With LDA, we obtain for a neutral O interstitial in Cr7Se8 (space group C2/m) (30-atom cell) a density of states within about 0.4 eV of the Fermi energy of 0.630 states/eV per atom, a spin polarization near the Fermi level of 0.82 %, a M_tot per cell of 6.624 Bohr magnetons and a largest local magnetic moment (spin contribution) of 3.251 Bohr magnetons. Calculations on As1 N1 V3 (space group Cmcm) with GGA-PBEsol yield a heat of formation of -0.88 eV atom⁻¹. Calculations on Cu3 Pd5 Sn3 (space group Cm) with r²SCAN yield a mean Pd–neighbor distance (12 nearest neighbors) of 2.802 Å and a mean Cu–neighbor distance (12 nearest neighbors) of 2.806 Å. With r²SCAN, we obtain for Ag1 Pd3 Y4 (space group Pmm2) an elastic stiffness constant C44 of 33.8 GPa, an elastic stiffness constant C55 of 21.5 GPa and an elastic stiffness constant C66 of 33.1 GPa. With r²SCAN, we obtain for MgZr6N (space group P-1) an elastic stiffness constant C11 of 134 GPa, an elastic stiffness constant C12 of 41.6 GPa, an elastic stiffness constant C13 of 51.7 GPa, an elastic stiffness constant C22 of 164 GPa, an elastic stiffness constant C23 of 52.3 GPa and an elastic stiffness constant C33 of 182 GPa. With r²SCAN, we obtain for C1 Ge1 Ru2 Y1 (space group Cmcm) a bulk elastic modulus of 181 GPa. With r2SCAN shifted to the HSE06 gap, we obtain for ZrS (zirconium monosulfide) (space group I41md) a real part of the refractive index at 589 nm with the electric field perpendicular to c of 3.11 and a RI at 589 nm (along c) of 3.77. With HSE, we obtain for Li3SrP2 (space group C2/m) a calculated E_g (direct) of 1.37 eV and a calculated band-gap energy (incl. SOC) of 0.88 eV. With r²SCAN, we obtain for Y2AlSn (space group P21/m) an Y 4d partial density of states at the Fermi level per eV per Y atom of 0.99, an Al 3p partial density of states at the Fermi level per eV per Al atom of 0.29, a Sn 5s partial density of states at the Fermi level per eV per Sn atom of 0.008 and a Sn 5p partial density of states at the Fermi level per eV per Sn atom of 0.19. Calculations on Ag1 Cl6 Cs2 Ho1 (space group Fm-3m) with r2SCAN+rVV10 yield a volume of 29.7 Å³ per atom. With r2SCAN+rVV10 shifted to the HSE06 gap, we obtain for SnS2 (stannic sulfide) (space group R-3m) a calculated energy difference ΔE (absorption onset minus band gap) of 0.39 eV, a direct absorption edge (α = 10 μm⁻¹) of 3.38 eV, a linear absorption coefficient (direct transitions, 589 nm) of 0.00 per μm and a limiting efficiency of a 0.5-micrometre-thick solar cell based on the direct absorption spectrum of 9.4 %. Calculations on Li2BaCaSb2 (space group P-3m1) with PET-OMat-S (machine-learned potential) yield a lowest optical phonon frequency at Γ (imaginary shown as negative) of 67.83 cm-1, a Tr(κ_L)/3 at 300 K of 2.053 W m⁻¹ K⁻¹, a κ_lat ⊥ c at 300 K of 2.301 W m⁻¹ K⁻¹, a phonon thermal conductivity along the c-axis at 300 K of 1.558 W m⁻¹ K⁻¹ and a Tr(κ_L)/3 at 300 K with zero isotopic mass variance of 2.075 W m⁻¹ K⁻¹. Calculations on the V(Ca)× defect in Ca2 Pt4 Si3 Sn1 (space group P-4m2) (30-site supercell, all Δμ = 0 relative to the elemental phases) with r²SCAN yield a formation energy E_f of 3.61 eV. Calculations on Cs1 K1 Se1 Si1 Te2 (space group C2/m) with r2SCAN+rVV10 yield a modulus of the potassium nuclear quadrupole coupling e²Qq/h of 1.57 MHz, a highest zero-field quadrupole resonance frequency of the K nuclei of 0.794 MHz, an electric field gradient V_zz at Si of -2.99 ×10²¹ V/m², a Si-site field-gradient asymmetry parameter of 0.67, an electric field gradient V_zz at Se of 30.8 ×10²¹ V/m² and a Se-site field-gradient asymmetry parameter of 0.21. With rVV10, we obtain for At1 Br3 Hg2 (space group Cm) a bulk elastic modulus of 14 GPa. With r2SCAN+U, we obtain for Sr3LaV2O8 (space group Amm2) a bulk elastic modulus of 144 GPa. Calculations on F1 Fe1 O4 Se1 (space group P-1) (300 K) with r2SCAN+U yield an ω at 50% κ_ph accumulation (100 nm grains) of 69 cm-1 and an ω at 90% κ_ph accumulation (100 nm grains) of 268 cm-1. With r²SCAN, we obtain for Hf3Ti3CoTe2 (space group P-62m) an electric field gradient V_zz at Te of -6.18 ×10²¹ V/m² and a Te-site field-gradient asymmetry parameter of 0.00. Calculations on Cs2LiAgCl4 (space group P4mm) with r2SCAN+rVV10 yield an n-type DOS effective mass of 0.42 m_e, an effective conduction band density of states (300 K) of 6.9e+18 cm^-3, an energy separation to the next conduction band of 1.33 eV, an effective hole mass of 1.9 m_e, a hole DOS mass m_dh of 3.1 m_e and an effective density of states in the valence band at 300 K of 1.4e+20 cm^-3. With r2SCAN shifted to the HSE06 gap, we obtain for Ba1 Cu2 O7 Sr1 Tl1 Y1 (space group Pm) a calculated energy difference ΔE (absorption onset minus band gap) of 0.59 eV, a direct absorption edge (α = 10 μm⁻¹) of 3.12 eV, a linear absorption coefficient (direct transitions, 589 nm) of 0.00 per μm and a limiting efficiency of a 0.5-micrometre-thick solar cell based on the direct absorption spectrum of 4.8 %. Calculations on Pd(SO4)2 (space group C2/m) (at 600 K) with r2SCAN+rVV10 yield an isochoric heat capacity per unit volume of 2.77 MJ/(m³ K). Calculations on the C(N) defect in Al1 Ga1 N2 (space group P3m1) (Wyckoff position 1b at (1/3, 2/3, 0.87)) with r2SCAN with HSE06 band edges yield a ZPL (e⁻ capture at q = 0) of 2.79 eV, a d_FC (electron capture, initial charge state 0) of 0.52 eV, an average phonon energy for electron capture in charge state 0 of 68 meV, a Huang–Rhys factor (lower bound) for electron capture in the 0 charge state of 7.7 and a peak emission energy E_em for electron capture at charge 0 (if radiative) of 2.27 eV. Calculations on the ZnSe (110)/CdCN2 (11-20) interface with r2SCAN+rVV10 with HSE06 band edges yield a ΔE_v (ZnSe relative to CdCN2) of 0.506 eV and a ΔE_c (ZnSe relative to CdCN2) of -0.750 eV. With evGW0@PBEsol, we obtain for Mg1 Te6 Zn5 (space group P3m1) (+1.6% (10-10) biaxial strain) a calculated energy gap of 2.22 eV. Calculations on SrHf4(PO4)6 (space group R-3) with r²SCAN yield a G of 48.7 GPa, a tensile modulus of 116 GPa, a Poisson coefficient of 0.20, a ρ_calc of 4.48 g/cc, an incompressibility K of 59.3 GPa and a universal anisotropy index (5G_V/G_R + K_V/K_R − 6) of 1.2. With r²SCAN, we obtain for K3Na2SiP3 (space group P21/c) a heat of formation of -0.51 eV atom⁻¹. Calculations on Ba2(O2)F2 (space group C2/m) with HSE yield a calculated E_g (direct) of 4.90 eV and a calculated band-gap energy (incl. SOC) of 4.89 eV. Calculations on melt-quenched amorphous Hf21Si12.3O66.7 with r2SCAN+rVV10 (remark: a learned potential made the glass) yield a κ_min (Cahill-Pohl, 300 K) of 0.89 W m⁻¹ K⁻¹, a Cahill-Pohl minimum thermal conductivity at high temperature of 0.98 W m⁻¹ K⁻¹, a compressional wave velocity of 4.62 km/s and a shear wave velocity of 2.54 km/s. Calculations on TiPt5As (space group P4/mmm) with r²SCAN yield an unscreened plasma frequency of 2.66 eV, a r.m.s. Fermi speed of 2.42 ×10⁵ m/s, a ρ_0 × λ of 19.0 ×10⁻¹⁶ Ω m², a smallest principal plasma frequency of 2.22 eV, an ω_p,max of 2.86 eV and a ρλ along the most favorable axis of 16.1 ×10⁻¹⁶ Ω m². With r2SCAN with HSE06 band edges, we obtain for an Er5Si3 contact to Si (111), with Ge segregation (remark: this method failed its lab check; 4f levels left out) an electron Schottky barrier of 0.32 eV and a hole Schottky barrier of 0.80 eV. With HSE06+SOC, we obtain for conduction electrons in Ba1 F4 H2 O2 Te1 (space group Pmn21) a 600 K Seebeck coefficient when doped to 1e+18 carriers per cubic centimeter of -801 μV/K, a 600 K Seebeck coefficient when doped to 1e+19 carriers per cubic centimeter of -602 μV/K, a 600 K Seebeck coefficient when doped to 1e+20 carriers per cubic centimeter of -404 μV/K and a 600 K Seebeck coefficient when doped to 1e+21 carriers per cubic centimeter of -202 μV/K. Calculations on C6H10Cl4N4Pd (space group P-1) with r2SCAN+D3(BJ) (remark: doubtful) yield a CBM effective mass of 2.39 m_e.